Compound	Space group	Functional	Result
VWSb	I4/mmm	r2SCAN+rVV10	conventional cell volume 229.8 Å³; number of atoms in the cell 12; volume per atom 19.15 Å³
AuAgIn₄	P4/mmm	r2SCAN	conventional cell volume 143.0 Å³; number of formula units Z 1
YO	R3̄m	r2SCAN	conventional cell volume (hexagonal axes) 216.8 Å³; number of formula units Z 6; volume per atom 18.07 Å³
fcc Cr	-	TPSS	conventional cell volume 45.97 Å³; number of atoms in the cell 4
Y₂C electride	-	r2SCANh	conventional cell volume (hexagonal axes) 208.7 Å³; number of formula units Z 3; volume per atom 23.19 Å³
FePt₃Ga	C2/c	PBEsol	conventional cell volume (Z = 4) 285.3 Å³; volume per atom 14.26 Å³
Li4Ag8Zn3Ga	Pm-3m	SevenNet-0 (machine-learned potential)	conventional cell volume (Z = 1) 257.0 Å³
HfWTiC	P6̄m2	PET-OMAD-S (machine-learned potential)	conventional cell volume 118.1 Å³; number of formula units Z 2
Sr₄Ca₄Sn₃Ge	Pm	vdW-DF-C09	conventional cell volume 392.8 Å³; number of formula units Z 1; volume per atom 32.74 Å³
Ga2AsBi	I-42d	HSE06	conventional cell volume (16 atoms) 433.6 Å³
COSe	R3m	PET-MAD-S 1.6+D3(BJ) (machine-learned potential)	conventional cell volume (hexagonal axes) 217.2 Å³; number of formula units Z 3; volume per atom 24.14 Å³
AlPSe₃	C2/m	HSE06+D3(BJ)	conventional cell volume 480.2 Å³; number of formula units Z 4